Calculated properties

Crystal	Space group	System	Theory	Result
CaRhIrGa2	P4/nmm, tetragonal	-	r2SCAN meta-GGA	unscreened Drude plasma energy 3.91 eV; smallest eigenvalue of the unscreened plasma frequency tensor 2.88 eV; lowest plasmon energy 13.53 eV; Q_LSP (−ε′/ε″) at 633 nm 0.30; solar absorptance of an opaque sample 38 %; daylight transmission at 10 nm thickness 22 %
Cs3KRb2O6	Imm2	+1.2% biaxial strain in the (001) plane	N12	CBM effective mass 0.67 m_0
Ag2Cu2TiTe4	I-42m, tetragonal	under biaxial strain of +0.75% in the (001) plane	PET-MAD-S 1.6 (machine-learned potential)	lowest zone-center optical phonon frequency (negative if imaginary) 44.48 cm⁻¹
Ta4VB6	Cmmm, orthorhombic	-	r2SCAN meta-GGA	total spin magnetization with SOC 0.08 μB per formula unit